{"compound": "C10H12N2O6SZn", "space_group": "C2/c, no. 15", "method": "r2SCAN+rVV10 shifted to the HSE06 gap", "n(0)": 1.76, "high-frequency dielectric constant ε_∞": 3.08, "refractive index n (λ = 589 nm)": 1.81, "birefringence in the long-wavelength limit": 0.354, "birefringence at 589 nm": 0.433, "Abbe number": 18}
{"compound": "C6H11AlCl2O", "space_group": "P-1, no. 2", "method": "r2SCAN+rVV10", "avg. Bader vol. (Al) [Å³]": 4.2, "avg. Bader vol. (H) [Å³]": 6.8, "avg. Bader vol. (C) [Å³]": 8.0, "avg. Bader vol. (O) [Å³]": 14.6, "avg. Bader vol. (Cl) [Å³]": 35.0}
{"compound": "alpha′-AlH3", "method": "r2SCAN", "root-mean-square displacement of Al along one axis at 0 K [angstrom]": 0.052, "root-mean-square displacement of H along one axis at 0 K [angstrom]": 0.138}
{"compound": "Fe2Ga2S5", "space_group": "P-3m1, no. 164", "method": "r2SCAN+rVV10", "net magnetic moment μ [μ_B/atom]": 0.00}
{"compound": "PbAl2(SeO3)4", "space_group": "P1, no. 1", "method": "HSE06", "calculated minimum direct band gap [eV]": 5.34, "calculated band gap with SOC [eV]": 4.82, "calculated direct band gap with SOC [eV]": 4.87}
{"compound": "Sr2RhPd3Sb4", "space_group": "P-4m2, no. 115", "method": "r2SCAN", "unscreened free-carrier plasma energy ħω_p [eV]": 4.05, "minimum Drude plasma frequency over polarization directions [eV]": 1.57, "lowest plasmon energy [eV]": 13.47, "plasmonic figure of merit −ε′/ε″ at 633 nm": 0.57, "fraction of incident sunlight absorbed by an opaque specimen [%]": 41, "luminous transmittance of a 10 nm thick film [%]": 51}
{"compound": "TaW", "space_group": "Cm", "method": "PBEsol + SOC", "intrinsic resistivity at 300 K [uOhm cm]": 7.2}
{"compound": "Nd2V2O4(SeO3)4·H2O", "space_group": "C2/c, no. 15", "method": "r2SCAN", "electron m* (∥ c) [m_0]": 5.5}
{"compound": "HgZnTe2", "space_group": "Cm, no. 8", "method": "r2SCAN and r2SCAN+rVV10", "high-frequency dielectric constant ε_∞": 10.4, "ionic contribution to the dielectric constant": 5.20, "refractive index n": 3.23, "n_max − n_min": 0.050, "reflectance in the transparent region below the gap": 0.278, "electronic polarisability [Å³ per formula unit]": 22.6}
{"compound": "Dy11Ni4In9", "space_group": "Cmmm, no. 65", "method": "r2SCAN", "electric field gradient V_zz at Ni [×10²¹ V/m²]": 5.89, "asymmetry parameter η of the Ni EFG tensor": 0.61, "magnitude of e²qQ/h at the Ni site [MHz]": 23.1, "highest-frequency Ni NQR line [MHz]": 12.2}
{"compound": "Pd8AgGa2", "space_group": "C2/m, no. 12", "method": "r2SCAN", "electric field gradient V_zz at Ag [×10²¹ V/m²]": -1.37, "asymmetry parameter η of the Ag EFG tensor": 0.65, "electric field gradient V_zz at Ga [×10²¹ V/m²]": -3.27, "asymmetry parameter η of the Ga EFG tensor": 0.93, "magnitude of e²qQ/h at the Ga site [MHz]": 13.5, "highest-frequency Ga NQR line [MHz]": 7.66}
{"compound": "AgNiTe2", "space_group": "R-3m, no. 166", "method": "r2SCAN", "real part of the relative permittivity at 633 nm": -7.1, "Im(ε) at 633 nm": 12}
{"compound": "CaCuMnSe3", "space_group": "P21/m, no. 11", "method": "r2SCAN", "g(E_F) [per eV per atom]": 0.50}
{"compound": "Y8GaTe4S3", "space_group": "R-3m", "method": "r2SCAN+rVV10", "plasma energy ħω_p [eV]": 2.44, "rms band velocity at the Fermi level [×10⁵ m/s]": 4.83, "resistivity–mean free path product (ρλ) [×10⁻¹⁶ Ω m²]": 42.9, "minimum plasma frequency [eV]": 1.54, "maximum plasma energy ħω_p [eV]": 2.79, "ρ × λ (best axis) [×10⁻¹⁶ Ω m²]": 33.8}
{"compound": "YNi12B6", "space_group": "R-3m, no. 166", "system": "dilute O-for-B substitution (O_B)", "method": "r2SCAN", "enthalpy of solution at saturation [eV]": 3.82, "volume change ΔV [Å³ per solute atom]": 1.4}
{"compound": "ordered Ga0.25Sc0.75N", "space_group": "R-3m, no. 166", "method": "MACE-MPA-0+D3(BJ) (machine-learned potential)", "volume [Å³/atom]": 10.7}